BiCaBa (No. 139) by PBE with spin-orbit coupling -> E_inv (PBE, < 0 if inverted) 0.16 eV
α-calcium metal, (111) plane strained biaxially by -1% by PET-OMat-S (machine-learned potential) -> E_strain 1.054 meV per atom, mean biaxial stress (tension positive) -0.414 GPa
zinc-blende gallium(III) antimonide by r2SCAN+D4 -> calculated E_g^dir 0.484 eV; vs experimental value: band gap = 0.72 eV (sphalerite)
ThZrBr8 (C2) by HSE06 -> calculated E_g 3.7 eV
TiW2 (I4/mmm) by r²SCAN -> C13 162.0 GPa, C33 333.8 GPa, C44 30.36 GPa, Drude plasma energy ħω_p averaged over directions 6.097 eV, unscreened plasma energy in the basal plane 6.806 eV, Drude plasma energy ħω_p along the c axis 4.344 eV
Be2Ba7O6Te3 (No. 166) by HSE06 -> calculated E_g^dir 3.47 eV
ordered AlP0.5Sb0.5 (No. 115) by PBEsol -> volume per atom 24 Å³/atom
ordered InTe0.5Se0.5, 2D sheet, both in-plane lattice constants changed by +2% by SCAN -> electron effective mass m* 0.44 m_e